{"compound": "GeP2Se6", "space_group": "R3, no. 146", "method": "r²SCAN+rVV10", "C_V at 50 K [J/(mol K)]": 78.3, "C_V at 100 K [J/(mol K)]": 139.5, "C_V at 200 K [J/(mol K)]": 187.2, "C_V at 298 K [J/(mol K)]": 204.3, "C_V at 600 K [J/(mol K)]": 218.7, "C_V at 1000 K [J/(mol K)]": 222.3}
{"compound": "Cs2O6PtTe", "space_group": "P-3m1, no. 164", "method": "r²SCAN", "C_V at 50 K [J/(mol K)]": 66, "C_V at 100 K [J/(mol K)]": 100, "C_V at 200 K [J/(mol K)]": 159, "C_V at 298 K [J/(mol K)]": 195, "C_V at 600 K [J/(mol K)]": 232, "C_V at 1000 K [J/(mol K)]": 243}
{"compound": "CuScTe2", "space_group": "C2/m, no. 12", "method": "r²SCAN+rVV10", "C_V at 50 K [J/(mol K)]": 41.2, "C_V at 100 K [J/(mol K)]": 74.0, "C_V at 200 K [J/(mol K)]": 92.0, "C_V at 298 K [J/(mol K)]": 96.0, "C_V at 600 K [J/(mol K)]": 98.8, "C_V at 1000 K [J/(mol K)]": 99.6}
{"compound": "Br4CeCl2Cs2", "space_group": "C2/m, no. 12", "method": "r²SCAN+rVV10", "C_V at 50 K [J/(mol K)]": 138.6, "C_V at 100 K [J/(mol K)]": 187.2, "C_V at 200 K [J/(mol K)]": 212.4, "C_V at 298 K [J/(mol K)]": 218.7, "C_V at 600 K [J/(mol K)]": 223.2, "C_V at 1000 K [J/(mol K)]": 224.1}
{"compound": "NaP2", "space_group": "C2/m", "method": "r²SCAN", "C_V at 50 K [J/(mol K)]": 17.7, "C_V at 100 K [J/(mol K)]": 39.0, "C_V at 200 K [J/(mol K)]": 58.2, "C_V at 298 K [J/(mol K)]": 66.0, "C_V at 600 K [J/(mol K)]": 72.3, "C_V at 1000 K [J/(mol K)]": 73.8}
{"compound": "La2Rh3Si5", "space_group": "Ibam, no. 72", "method": "r²SCAN", "C_V at 50 K [J/(mol K)]": 54, "C_V at 100 K [J/(mol K)]": 132, "C_V at 200 K [J/(mol K)]": 204, "C_V at 298 K [J/(mol K)]": 227, "C_V at 600 K [J/(mol K)]": 243, "C_V at 1000 K [J/(mol K)]": 247}
{"compound": "molybdenum tetrafluoride (MoF4)", "space_group": "P1, no. 1", "method": "r²SCAN+U+rVV10", "C_V at 50 K [J/(mol K)]": 16.0, "C_V at 100 K [J/(mol K)]": 42.0, "C_V at 200 K [J/(mol K)]": 80.5, "C_V at 298 K [J/(mol K)]": 99.5, "C_V at 600 K [J/(mol K)]": 117.0, "C_V at 1000 K [J/(mol K)]": 122.0}
{"compound": "Eu3GaO6", "space_group": "Cmc21", "method": "r²SCAN", "C_V at 50 K [J/(mol K)]": 37, "C_V at 100 K [J/(mol K)]": 94, "C_V at 200 K [J/(mol K)]": 169, "C_V at 298 K [J/(mol K)]": 204, "C_V at 600 K [J/(mol K)]": 236, "C_V at 1000 K [J/(mol K)]": 244}